1. diamond (C): r²SCAN+rVV10 magnetization M 0.00 μ_B/atom
2. MgCdZn<sub>2</sub>O<sub>4</sub> in R3m, No. 160, substitutional Sn on the Cd site, substitution level 1/4: HSE calculated largest energy gap near the Fermi level 1.584 eV, calculated ε(lowest unoccupied) − ε(highest occupied) 1.584 eV
3. ZnGaAlSe<sub>4</sub> in I-4, No. 82: r²SCAN (remark: signs depend on the cell's orientation) piezoelectric charge coefficient d14 2.2 pC/N, piezoelectric charge coefficient d15 0.3 pC/N, piezoelectric charge coefficient d31 -0.2 pC/N, piezoelectric charge coefficient d36 1.8 pC/N
4. InAl<sub>4</sub>P<sub>2</sub>As<sub>3</sub> in Imm2, No. 44: SCAN calculated energy band gap 1.28 eV
5. NaSrAs in P-62m, No. 189: r²SCAN and r²SCAN+rVV10 (remark: signs depend on the cell's orientation) r11 (ionic) -0.87 pm/V
6. Cs<sub>2</sub>RbBiF<sub>6</sub> in Fm-3m, No. 225, hole carriers: r²SCAN + spin-orbit coupling S (900 K, doping 1e+18 cm⁻³) 768 μV/K, S (900 K, doping 1e+19 cm⁻³) 569 μV/K, S (900 K, doping 1e+20 cm⁻³) 370 μV/K, S (900 K, doping 1e+21 cm⁻³) 167 μV/K
7. Zr<sub>3</sub>Ti<sub>2</sub>Ag in P4/mmm, No. 123: MACE-MPA-0 (machine-learned potential) mean atomic volume 20.3 Å^3/atom
8. Ti2MoRh in P4/mmm: r²SCAN abs. cross section per particle volume (small sphere in water, 400–700 nm) 10 μm²/μm³, abs. cross section per particle volume (small sphere in water, 700–1350 nm) 3.7 μm²/μm³